DFT results

Formula & Symmetry & Case & Functional & Remark & Result \\
\hline
yttrium nickel germanide Y$_{3}$Ni$_{6}$Ge$_{2}$ & Im$\bar{3}$m & - & r2SCAN & - & mean Bader basin volume (Y) 15.8 Å³; mean Bader basin volume (Ni) 13.9 Å³; mean Bader basin volume (Ge) 19.0 Å³ \\
EuIn2As2 & P63/mmc & - & r²SCAN+rVV10 & - & electrons per atom (filled shells, As 4s) 1.5; band centre from the Fermi level (filled shells, As 4s) -11.78 eV; electrons per atom (filled shells, As 4p) 3.8; band centre from the Fermi level (filled shells, As 4p) -3.61 eV \\
Rb4CuGe2O7 & P-1 & - & r²SCAN+U & - & electrons per atom (filled shells, Ge 4p) 1.0; band centre from the valence band top (filled shells, Ge 4p) -3.95 eV; electrons per atom (filled shells, O 2p) 5.1; band centre from the valence band top (filled shells, O 2p) -2.27 eV \\
CsUS3 & P63/mmc & - & r²SCAN+rVV10 & - & energy above hull 23 meV/atom; cohesive energy 4.81 eV/atom; density 4.87 g/cm³; formation energy with spin-orbit coupling -1.630 eV/atom \\
yttrium nickel germanide YNi$_{3}$Ge$_{2}$ & C2/m & (11$\bar{3}$) slab & RPBE & - & adsorption energy of OH by RPBE -0.79 eV; adsorption energy of Cl by RPBE -1.58 eV; adsorption energy of Cl less that of OH by RPBE -0.787 eV \\
Hf-In compound HfIn$_{2}$ & P4/mmm & Ge substituting for In (Ge$_\text{In}$), 1 in 16 & r2SCAN & - & substitution energy -0.16 eV \\
Cd2OSe & Pnma & - & r2SCAN & - & permittivity at 633 nm (ε1) 7.4; permittivity at 633 nm (ε2) 1.9 \\
Ho$_{2}$O$_{2}$S & P$\bar{3}$m1 & at 600 K & r2SCAN & - & cubic forces at classical thermal displacements percent of harmonic 20; four phonon percent of heat carrying phonons scattering 8; tunnelling percent of conductivity 2 \\
MgScRhO4 & Imma & - & r2SCAN & - & highest polar longitudinal frequency 688 cm-1 \\
lithium praseodymium iron oxide LiPr$_{2}$FeO$_{6}$ & P2$_{1}$/c & - & r2SCAN & - & formation energy -2.71 eV per atom \\
D022 NbPd3 & I4/mmm & -1.5% biaxial strain in the (110) plane, other dimensions held & PBEsol & - & lowest optical phonon at the zone centre (negative if imaginary) 164.5 cm⁻¹ \\
C$_{10}$H$_{12}$FNO$_{3}$ & P2$_{1}$ & - & r²SCAN+rVV10 & - & energy above hull 193 meV/atom; cohesive energy 4.82 eV/atom; density 1.48 g/cm³ \\
copper zirconium sulfide Cu$_{4}$ZrS$_{4}$ & I$\bar{4}$2m & - & r2SCAN & signs depend on the cell's orientation & ions' part of the Pockels coefficient (r41) -0.65 pm/V; ions' part of the Pockels coefficient (r63) -0.73 pm/V \\
strontium palladium germanide Sr$_{2}$Pd$_{3}$Ge & R$\bar{3}$m & - & r2SCAN & - & lowest optical phonon at the zone centre (negative if imaginary) 78.81 cm⁻¹ \\
CaZnF4 & I41/a & - & r²SCAN+U, scaled to measurement & - & energy of Mn²⁺'s emission from r2SCAN+U 2.28 eV \\
cobalt vanadium oxide CoV$_{5}$O$_{12}$ & P1 & - & r²SCAN+U & - & bulk over shear modulus 1.97; longitudinal sound speed 5.75 km/s; transverse sound speed 3.17 km/s; mean sound speed 3.53 km/s; Debye temperature 442 K; minimum lattice thermal conductivity 1.2 W/(m K) \\